Task: estimate the r2SCAN+rVV10 result for PtY8S3 (space group P63mc).
Answer: states at the Fermi level per eV per atom of its element (Y 4d) 0.74, states at the Fermi level per eV per atom of its element (Pt 5d) 0.15 and states at the Fermi level per eV per atom of its element (S 3p) 0.051

Q: What does r2SCAN give for Y4Si7 (space group C2/m)?
A: The nearest neighbours (Si–Si) is 2.33 Å and the nearest neighbours (Y–Si) is 2.94 Å.

Q: What does r2SCAN with HSE06 band edges give for Zn on the W site in WZnSr2O6 (space group P21/c) (remark: further charges may be stable; The perfect crystal gains by a distortion that a defect or a carrier set off in another calculation, so it is probably unstable at 0 K, and these numbers are for the undistorted form)?
A: The relaxation energy (hole capture at charge -3) is 0.55 eV, the mean phonon energy (hole capture at charge -3) is 50 meV and the lower bound on the Huang Rhys factor (hole capture at charge -3) is 11.1.

Task: estimate the r2SCAN result for Sc6Ni5Ge (space group Immm).
Answer: field gradient Vzz (Ge) -1.95 ×10²¹ V/m², field gradient's asymmetry (Ge) 0.94, quadrupole coupling size (Ge) 9.23 MHz and highest NQR line (Ge) 1.42 MHz

Task: estimate the PET-OMat-S (machine-learned potential) result for Na5RbAs2 (space group Immm) (+1% isotropic strain within the (010) plane).
Answer: energy relative to the unstrained cell 0.612 meV/atom and mean in-plane stress, positive in tension 0.295 GPa

Task: estimate the r2SCAN result for CuHo2B4O10 (space group P21/c).
Answer: rms displacement along one axis at 0 K (Ho) 0.029 Å, rms displacement along one axis at 0 K (Cu) 0.039 Å, rms displacement along one axis at 0 K (B) 0.049 Å and rms displacement along one axis at 0 K (O) 0.049 Å

Q: What does r2SCAN+rVV10 give for amorphous Zn50Si30W20 oxide (remark: a learned potential made the glass)?
A: The harmonic heat capacity (500 K) is 0.547 J/(g K) and the harmonic heat capacity (600 K) is 0.571 J/(g K).

Q: What does GFN1-xTB (tight binding) give for SnSi7 (space group R-3m) (with the lattice vectors of GeSi7)?
A: The calculated band gap is 0.0 eV.

Q: What does Boltzmann equation in r2SCAN+rVV10 give for Na2ZrS3 (space group C2/m)?
A: The share of the lattice thermal conductivity that is tunnelling between modes at 300 K by the Boltzmann equation in r2SCAN is 11.98 %, the ratio of the best direction's lattice thermal conductivity to the worst's at 300 K by the Boltzmann equation in r2SCAN is 1.66, the lattice thermal conductivity in its worst direction at 300 K by the Boltzmann equation in r2SCAN is 1.86 W/(m K), the mean width of the phonons, as a share of their frequency, at 300 K by the Boltzmann equation in r2SCAN is 2.74 % and the mean lattice thermal conductivity at 300 K by the Boltzmann equation in r2SCAN is 2.52 W/(m K).

Task: estimate the r2SCAN+rVV10 result for the (11-22) surface plane of Rh2Y (space group P63/mmc).
Answer: work function 3.8 eV

Q: What does r2SCAN give for Ga4Ni2Y3 (space group C2/m)?
A: The elastic constant (C44) is 61.6 GPa, the elastic constant (C55) is 42.3 GPa, the elastic constant (C66) is 50.6 GPa, the elastic constant (C15) is -17.0 GPa, the elastic constant (C25) is -8.6 GPa and the elastic constant (C35) is -18.2 GPa.

Task: estimate the r2SCAN result for pyrochlore Sn2Bi2O7.
Answer: calculated least direct gap 3.47 eV and calculated band gap with spin-orbit coupling 2.69 eV
In experiments on Sn2Bi2O7 (phase not stated), the optical gap is 2.79 eV (powder, direct-transition Tauc plot, UV-vis diffuse reflectance).

Task: estimate the r2SCAN with spin–orbit coupling result for hole carriers in β-TiLi2O3 (space group C2/c).
Answer: highest power factor over relaxation time (300 K) 22 ×10¹⁰ W/(m K² s), highest power factor over relaxation time (600 K) 45 ×10¹⁰ W/(m K² s) and highest power factor over relaxation time (900 K) 55 ×10¹⁰ W/(m K² s)

Task: estimate the r2SCAN result for CuPtTi2 (space group P21/m).
Answer: log moment slope with log volume 1.77 and hydrostatic bulk modulus 161 GPa

Q: What does r2SCAN give for Zr4MnPd3 (space group P4/mmm)?
A: The bulk modulus is 124 GPa.

Q: What does r2SCAN give for InPtRhZr (space group I-4m2)?
A: The resistivity times mean free path along worst axis is 68.7 ×10⁻¹⁶ Ω m².

Task: estimate the PBEsol result for NiTi6S2 (space group P-62m).
Answer: density of states within about 0.2 eV of the Fermi level 0.542 states/eV per atom

Q: What does r2SCAN give for SnInPt4La2 (space group P-3m1)?
A: The bulk modulus is 108 GPa.

Task: estimate the r2SCAN result for melt-quenched amorphous Si0.55B0.45OxNy (N/(N+O) = 0.2) (remark: a learned potential made the glass).
Answer: static dielectric constant 3.98

Q: What does r2SCAN shifted to the HSE06 gap with spin–orbit coupling give for RbK3Cd2Pb2 (space group Pm)?
A: The calculated onset above band gap is 0.26 eV, the onset of direct absorption at 10 per μm is 1.23 eV, the direct absorption at 589 nm is 69 per μm and the efficiency of an ideal solar cell 0.5 μm thick by direct absorption is 6.4 %.

Q: What does r2SCAN with HSE06's shift give for melt-quenched amorphous Ag14In18Te68 (remark: a learned potential made the glass)?
A: The refractive index at 1550 nm is 4.561.

Task: estimate the r2SCAN, quasi-harmonic to first order result for Co4ZrLu (space group F-43m).
Answer: mean linear thermal expansion at 300 K by r2SCAN 9.8 10⁻⁶/K, mean linear thermal expansion from 300 to 1000 K by r2SCAN 10.7 10⁻⁶/K, mean Grüneisen parameter at 300 K by r2SCAN 1.78 and thermal pressure coefficient at 300 K by r2SCAN 5.25 MPa/K

Q: What does r2SCAN give for hexagonal RhB?
A: The plasma energy is 4.8 eV, the root mean square Fermi speed is 0.84 ×10⁶ m/s, the states of both spins at Fermi level is 0.13 per eV per atom, the electron phonon coupling lambda is 0.16, the transport electron phonon coupling is 0.17 and the phonon energy below which half of the transport coupling lies is 22 meV.

Q: What does r2SCAN+rVV10 give for Ba2OTe (space group P4/nmm) (temp. 300 K)?
A: The lattice thermal conductivity within one 100 nm grain (a) is 3.0 W/(m K), the lattice thermal conductivity within one 100 nm grain (b) is 3.0 W/(m K) and the lattice thermal conductivity within one 100 nm grain (c) is 1.2 W/(m K).

Q: What does r2SCAN+rVV10 give for MgLa2Sb4 (space group P-4m2)?
A: The shear modulus is 30.1 GPa, the Young's modulus is 76.4 GPa, the Poisson ratio is 0.27, the density is 6.13 g/cm³, the hydrostatic bulk modulus is 53.2 GPa and the universal anisotropy index is 0.50.

Task: estimate the r2SCAN result for InRhCoNb (space group F-43m).
Answer: permittivity at 633 nm (ε1) 23 and permittivity at 633 nm (ε2) 31

Task: estimate the HSE06 result for monoclinic 1T'-WTe2.
Answer: calculated band gap 0.0 eV
Measurements on WTe2 (1T', 6-layer polytype) find a band gap of 0.06 eV (quantum spin Hall monolayer on bilayer graphene/6H-SiC, ARPES).

Q: What does r2SCAN give for Mn2Pd2Al (space group I4/mmm)?
A: The bulk modulus is 129 GPa.

Task: estimate the r2SCAN result for Y3Pd4Ge4 (space group Immm).
Answer: mean Bader basin volume (Y) 15.2 Å³, mean Bader basin volume (Pd) 19.7 Å³ and mean Bader basin volume (Ge) 20.2 Å³

Task: estimate the r2SCAN result for La3NiAg (space group C2/m).
Answer: electrons per atom (filled shells, Ag 4d) 9.7 and band centre from the Fermi level (filled shells, Ag 4d) -4.99 eV

Q: What does r2SCAN+U give for V2F7 (space group C2/c)?
A: The energy above hull is 7 meV/atom and the density is 3.03 g/cm³.

Task: estimate the a dielectric-dependent hybrid with spin–orbit coupling result for a SrxPb1−xSnO3 (x = 0.5)/BaZrxSn1−xO3 (x = 0.5) heterostructure, (001) orientation, at the in-plane lattice constant of Sr0.5Pb0.5SnO3.
Answer: hole barrier from the first layer into the second 0.968 eV, calculated first layer's gap 3.290 eV and calculated second layer's gap 6.825 eV